MoRuGe in P-6m2 by PET-MAD-S 1.6 (machine-learned potential) -> volume of the unit cell (Z = 1) 43.69 Å³, volume per atom 14.56 Å³
CdRbPO₄ in P2₁/m, no. 11 by r2SCAN -> volume of the unit cell 219.4 Å³, number of atoms in the cell 14
Co₂Cr in Cmcm, no. 63 by PET-OMat-S (machine-learned potential) -> volume of the unit cell 127.6 Å³, number of formula units Z 4
Ca₂Ge₂O₈ in P1, no. 1 by r2SCAN -> volume of the unit cell 488.5 Å³, number of formula units Z 3
NbCrS₂O₁₀ in P4, no. 75 by CHGNet 0.3.0 (machine-learned potential) -> volume of the unit cell 165.4 Å³, number of atoms in the cell 14
BaNdB8 in Cmmm by PBE -> volume of the unit cell (40 atoms) 462.8 Å³
Ba(IO₃)₂·H₂O in C2/c, no. 15 by r2SCAN -> volume of the unit cell (48 atoms) 719.5 Å³
Al₂NiTa in I4/mmm, no. 139 by r2SCAN -> volume of the unit cell (Z = 2) 115.5 Å³
Ta5Rh4Pd in P4/mmm by r2SCAN -> volume of the unit cell (Z = 1) 157.1 Å³
TaSe2 in P63/mmc by PBE -> volume of the unit cell 149.4 Å³, number of formula units Z 2, volume per atom 24.90 Å³
Hf₆C₅N in C2/m, no. 12 by r2SCAN -> volume of the unit cell (24 atoms) 296.4 Å³, volume per atom 12.35 Å³
Sc6O in P-31m by optB88-vdW -> volume of the unit cell (Z = 1) 143.6 Å³
MoPdGe in P4/nmm by PBEsol -> volume of the unit cell (6 atoms) 93.48 Å³, volume per atom 15.58 Å³
VWN₂ in P-3m1, no. 164 by PBE -> volume of the unit cell (4 atoms) 38.02 Å³
Ti₃YBa₂O₈ in P4/mmm, no. 123 by PBE -> volume of the unit cell (14 atoms) 183.5 Å³
Al₃BN₂P₂ in P3m1, no. 156 by r²SCAN+SOC -> volume of the unit cell 105.0 Å³, number of formula units Z 1, volume per atom 13.12 Å³